NaPbCoH6 in F-43m, No. 216 by vdW-DF-C09 => formation energy -0.12 eV/atom
interstitial hydrogen atom at the interface of In0.25Ga0.75N grown on (0001)-oriented GaN, 0.95·10¹⁴ at./cm² by DFT-r2SCAN => segregation energy (from the interior of GaN) -0.60 eV, segregation energy (from the interior of In0.25Ga0.75N) -0.08 eV
Mg6SeS5 in C2/m, No. 12, sulfur vacancy defect (v_S), Wyckoff site 4g, x = 0, y = 0.33, z = 0 by r²SCAN with HSE06 band edges (remark: further charges may be stable) => unpaired electrons (charge +2) 0.00, unpaired electrons (charge +1) 1, unpaired electrons (charge 0) 0.00
SrYAuTe3 in Cmcm, No. 63 by r²SCAN+rVV10 shifted to the HSE06 gap => refractive index at 589 nm (along a) 3.45, refractive index at 589 nm (along b) 3.52, refractive index at 589 nm (along c) 3.55
NaCa3RuO6 in R-3c, No. 167, absolute temperature 300 K by DFT-r2SCAN => frequency below which heat is carried (50%) 79 cm-1, frequency below which heat is carried (90%) 220 cm-1
Ca5IrAu2 in Pbam, No. 55, 193Ir Mössbauer spectrum by DFT-r2SCAN => isomer shift against Ir metal (Ir) 2.48 mm/s
In3S4 in Fd-3m, No. 227, spin-orbit: if heavy by r²SCAN with the coupling to phonons => Sommerfeld coefficient γ in r2SCAN, with any correction for spin-orbit coupling 12.92 mJ/(mol K²)
LiCmCl4 in I41/a by r²SCAN shifted to the HSE06 gap => refractive index at long wavelengths 1.79, electronic permittivity 3.21, refractive index at 589 nm 1.82, birefringence at long wavelengths 0.016, birefringence at 589 nm 0.017, Abbe number 48
La2AuTe in Cmcm by r²SCAN+rVV10 => field gradient Vzz (Te) -2.40 ×10²¹ V/m², field gradient's asymmetry (Te) 0.62
Pd5AuBi in P4/mmm, No. 123 by DFT-r2SCAN => electrons per atom (filled shells, Bi 6p) 3.0, band centre from the Fermi level (filled shells, Bi 6p) -3.85 eV
Pt5Cd in Cmmm, No. 65 by DFT-PBEsol => formation energy -0.13 eV/atom
BaIrCuAl5 in Imm2, No. 44 by DFT-r2SCAN => elastic constant (C11) 156 GPa, elastic constant (C12) 51.5 GPa, elastic constant (C13) 21.9 GPa, elastic constant (C22) 174 GPa, elastic constant (C23) 44.7 GPa, elastic constant (C33) 114 GPa
NbRh in P4/mmm, No. 123, platinum dopant on a rhodium site (Pt_Rh), 1 out of 16 by DFT-HSE06 => substitution energy -0.61 eV
Ag2InGaO4 in P-3m1, No. 164, conduction electrons by HSE06+SOC => Seebeck coefficient at 600 K (doping 1e+18 per cm³) -446 μV/K, Seebeck coefficient at 600 K (doping 1e+19 per cm³) -252 μV/K, Seebeck coefficient at 600 K (doping 1e+20 per cm³) -95 μV/K
thortveitite-type indium germanate, cobalt dopant on a germanium site (Co_Ge), 1 out of 8 by HISS => calculated widest gap near the Fermi level 3.832 eV, calculated gap between filled and empty levels 3.832 eV, net spin moment of the cell 5 μB, largest spin moment on one atom 3.295 μB [lab value: undoped In2Ge2O7 (C2/m): band gap 4.43 eV]
TiGeTe6 in C2/m, No. 12, tellurium vacancy defect (v_Te), 4i site at (0.35, 0, 0.98), under the growth conditions most favorable for the defect by r²SCAN+rVV10 with HSE06 band edges => formation energy with Fermi level at valence band top (charge -2) 1.35 eV